Calculated properties

According to DFT (PBEsol), titanium(II) telluride (TiTe) (Cmcm, No. 63) has a density of states N(E) averaged over approximately E_F ± 0.4 eV of 0.730 states/eV per atom. At the DFT (LDA) level, In substituting for Ti in ZrTi2Te6 (P-31m) (1 in 6) shows a density of states N(E) averaged over approximately E_F ± 0.4 eV of 0.511 states/eV per atom. At the DFT (r2SCAN) level, Hf4AgHgN2 (P-6m2) (1 + 1 superlattice) shows a density of states N(E) averaged over approximately E_F ± 0.4 eV of 0.389 states/eV per atom. At the hybrid DFT (HSE06) level, a neutral Sc vacancy in Sc2Ag3 (I4/mmm) (25-atom cell) shows a density of states N(E) averaged over approximately E_F ± 0.4 eV of 0.492 states/eV per atom. According to HSE03, Al8W3 (C2/m, No. 12) has a density of states N(E) averaged over approximately E_F ± 0.4 eV of 0.155 states/eV per atom. At the DFT (r2SCAN) level, MnFeGa (Pnma) shows a density of states N(E) averaged over approximately E_F ± 0.4 eV of 0.405 states/eV per atom, a DOS spin polarization near E_F of -28.71 %, a G_VRH of 70.66 GPa, a VRH Young's modulus of 178.4 GPa, a maximum site-projected spin moment of 3.458 μB and a ν_VRH of 0.263. At the hybrid DFT (HSE06) level, AuCrSc2C (Cmmm, No. 65) (ferromagnetic alignment) shows a density of states N(E) averaged over approximately E_F ± 0.4 eV of 0.340 states/eV per atom, a DOS spin polarization near E_F of -8.08 % and a maximum site-projected spin moment of 2.354 μB. According to r²SCAN+rVV10, SnAg2AsSe4 (P1, No. 1) has a density of states N(E) averaged over approximately E_F ± 0.4 eV of 0.375 states/eV per atom. At the rVV10 level, Mo3VTe8 (Pmm2) shows a density of states N(E) averaged over approximately E_F ± 0.4 eV of 0.396 states/eV per atom, a DOS spin polarization near E_F of -11.90 % and a maximum site-projected spin moment of 0.697 μB. At the DFT (r2SCAN) level, Ti3RuCoCu (P4mm) shows a density of states N(E) averaged over approximately E_F ± 0.4 eV of 0.855 states/eV per atom. At the DFT (PBEsol) level, the neutral aluminum self-interstitial (Al_i) in Al2Mo3Nb3C4 (P3m1, No. 156) (48-atom supercell) (remark: doubtful: the cells may differ in a second way, such as a distortion that only some of them made, so their differences needn't come from the stated change) shows a density of states N(E) averaged over approximately E_F ± 0.4 eV of 0.536 states/eV per atom. At the MS1 level, MnScSe3 (Pnma, No. 62) shows a density of states N(E) averaged over approximately E_F ± 0.4 eV of 0.227 states/eV per atom, a DOS spin polarization near E_F of 93.74 % and a maximum site-projected spin moment of 3.911 μB. According to DFT (r2SCAN), Ga2ZnAgSc4 (R-3m, No. 166) has a density of states N(E) averaged over approximately E_F ± 0.4 eV of 0.655 states/eV per atom. At the MS-B86bl level, Hf2TaWCr8 (P-4m2) shows a density of states N(E) averaged over approximately E_F ± 0.4 eV of 0.830 states/eV per atom. According to DFT (r2SCAN), Zr3Si (Pm-3m, No. 221) has a density of states N(E) averaged over approximately E_F ± 0.4 eV of 0.996 states/eV per atom. At the r²SCAN+SOC level, SnNbZr (I4/mmm, No. 139) shows a density of states N(E) averaged over approximately E_F ± 0.4 eV of 0.575 states/eV per atom. At the HSE06+D3(BJ) level, C12H12Br4CuN2 (P-1, No. 2) (under an applied pressure of 4 GPa) shows a density of states N(E) averaged over approximately E_F ± 0.4 eV of 0.066 states/eV per atom. At the TPSS level, InTlHf2Sc4 (P4/mmm, No. 123) ((1+1) SL) shows a density of states N(E) averaged over approximately E_F ± 0.4 eV of 1.002 states/eV per atom. According to HSE12s, FeWTa2 (P4/mmm, No. 123) has a density of states N(E) averaged over approximately E_F ± 0.4 eV of 0.648 states/eV per atom, a DOS spin polarization near E_F of 9.41 % and a maximum site-projected spin moment of 2.897 μB. According to WC, Zr6C3N2 (C2/m, No. 12) has a density of states N(E) averaged over approximately E_F ± 0.4 eV of 0.310 states/eV per atom. According to DFT (r2SCAN), delta-yttrium(II) hydride has a density of states N(E) averaged over approximately E_F ± 0.4 eV of 0.201 states/eV per atom. According to DFT (r2SCAN), a neutral O vacancy in SrCoO2Br (Cmcm) (30-atom cell) has a density of states N(E) averaged over approximately E_F ± 0.4 eV of 0.050 states/eV per atom, a DOS spin polarization near E_F of -95.51 %, a cell spin magnetic moment of 12 μB and a maximum site-projected spin moment of 1.733 μB. At the DFT (PBEsol) level, RuSr3Se6 (R-3c, No. 167) (remark: doubtful: the average over energy may be far from the value at the Fermi level itself, and can even change the other way) shows a density of states N(E) averaged over approximately E_F ± 0.4 eV of 0.574 states/eV per atom. At the optB86b-vdW level, Fe5Co3B8 (Pmm2) shows a density of states N(E) averaged over approximately E_F ± 0.4 eV of 0.728 states/eV per atom, a DOS spin polarization near E_F of -28.69 % and a maximum site-projected spin moment of 1.183 μB.